Calculated properties

Crystal; Space group; Theory; Result
Sr2PtRuO6; C2/m, No. 12; r2SCAN; "formation energy relative to the convex hull 76 meV per atom; cohesive energy (E_coh) 5.10 eV/atom; density of states at the Fermi level 0.16 per eV per atom; unrenormalized Sommerfeld coefficient γ0 3.9 mJ/(mol K²); theoretical density 7.60 g/cc; SOC-corrected formation energy -1.854 eV/atom"
ZrPd2; I4/mmm, No. 139; r2SCAN; "formation energy relative to the convex hull 12 meV per atom; cohesive energy (E_coh) 5.42 eV/atom; density of states at the Fermi level 0.58 per eV per atom; unrenormalized Sommerfeld coefficient γ0 4.08 mJ/(mol K²); theoretical density 9.80 g/cc"
Sr2Cu4AlGe3; P-4m2; r2SCAN; "formation energy relative to the convex hull 88 meV per atom; cohesive energy (E_coh) 3.80 eV/atom; density of states at the Fermi level 0.41 per eV per atom; unrenormalized Sommerfeld coefficient γ0 9.6 mJ/(mol K²); theoretical density 6.10 g/cc"
La2CuZn; P4/mmm, No. 123; r2SCAN; "formation energy relative to the convex hull 43 meV per atom; cohesive energy (E_coh) 3.51 eV/atom; density of states at the Fermi level 1.06 per eV per atom; unrenormalized Sommerfeld coefficient γ0 10.04 mJ/(mol K²); theoretical density 6.64 g/cc"
Ta12P7; P-6, No. 174; r2SCAN; "formation energy relative to the convex hull 47 meV per atom; cohesive energy (E_coh) 7.09 eV/atom; density of states at the Fermi level 0.31 per eV per atom; unrenormalized Sommerfeld coefficient γ0 14.1 mJ/(mol K²); theoretical density 13.48 g/cc; SOC-corrected formation energy -0.819 eV/atom"
CuMnAsO6; P-31c, No. 163; r²SCAN+U; "formation energy relative to the convex hull 112 meV per atom; density of states at the Fermi level 0.24 per eV per atom; unrenormalized Sommerfeld coefficient γ0 5.22 mJ/(mol K²); theoretical density 5.63 g/cc"
Zr3Cu4Ge2; P-62m, No. 189; r2SCAN; "formation energy relative to the convex hull 0.0 meV per atom; cohesive energy (E_coh) 5.02 eV/atom; density of states at the Fermi level 0.36 per eV per atom; unrenormalized Sommerfeld coefficient γ0 7.65 mJ/(mol K²); theoretical density 7.85 g/cc"
WPt6Ga; P4/mmm, No. 123; r2SCAN; "formation energy relative to the convex hull 60 meV per atom; cohesive energy (E_coh) 5.94 eV/atom; density of states at the Fermi level 0.58 per eV per atom; unrenormalized Sommerfeld coefficient γ0 10.88 mJ/(mol K²); theoretical density 19.47 g/cc"
CuZnIrO4; Imma, No. 74; r²SCAN+U; "formation energy relative to the convex hull 77 meV per atom; density of states at the Fermi level 0.09 per eV per atom; unrenormalized Sommerfeld coefficient γ0 1.54 mJ/(mol K²); theoretical density 8.23 g/cc; SOC-corrected formation energy -1.114 eV/atom"
La2RhPt3Sb4; P-4m2, No. 115; r2SCAN; "formation energy relative to the convex hull 49 meV per atom; cohesive energy (E_coh) 5.01 eV/atom; density of states at the Fermi level 0.40 per eV per atom; unrenormalized Sommerfeld coefficient γ0 9.4 mJ/(mol K²); theoretical density 10.6 g/cc; SOC-corrected formation energy -0.936 eV/atom"
Sc2IrAu; P4/mmm, No. 123; r2SCAN; "formation energy relative to the convex hull 15 meV per atom; cohesive energy (E_coh) 5.63 eV/atom; density of states at the Fermi level 0.47 per eV per atom; unrenormalized Sommerfeld coefficient γ0 4.44 mJ/(mol K²); theoretical density 11.08 g/cc; SOC-corrected formation energy -0.987 eV/atom"
La5PTe4; I4/mmm, No. 139; r²SCAN+rVV10; "formation energy relative to the convex hull 36 meV per atom; cohesive energy (E_coh) 5.31 eV/atom; density of states at the Fermi level 0.54 per eV per atom; unrenormalized Sommerfeld coefficient γ0 12.7 mJ/(mol K²); theoretical density 6.32 g/cc; SOC-corrected formation energy -1.834 eV/atom"
Sc2MgNb; Cmmm; r2SCAN; "formation energy relative to the convex hull 75 meV per atom; cohesive energy (E_coh) 4.00 eV/atom; density of states at the Fermi level 0.98 per eV per atom; unrenormalized Sommerfeld coefficient γ0 9.20 mJ/(mol K²); theoretical density 3.92 g/cc"
MnPa6Br15; Im-3m; r²SCAN+U+rVV10; "formation energy relative to the convex hull 143 meV per atom; density of states at the Fermi level 0.34 per eV per atom; unrenormalized Sommerfeld coefficient γ0 17.6 mJ/(mol K²); theoretical density 6.17 g/cc; SOC-corrected formation energy -1.343 eV/atom"
Y2Zn3Al; Cm, No. 8; r2SCAN; "formation energy relative to the convex hull 0.0 meV per atom; cohesive energy (E_coh) 3.20 eV/atom; density of states at the Fermi level 0.46 per eV per atom; unrenormalized Sommerfeld coefficient γ0 6.54 mJ/(mol K²); theoretical density 5.54 g/cc"
Au2PdGa; Fmmm, No. 69; r2SCAN; "formation energy relative to the convex hull 48 meV per atom; cohesive energy (E_coh) 3.73 eV/atom; density of states at the Fermi level 0.31 per eV per atom; unrenormalized Sommerfeld coefficient γ0 2.92 mJ/(mol K²); theoretical density 14.52 g/cc; SOC-corrected formation energy -0.288 eV/atom"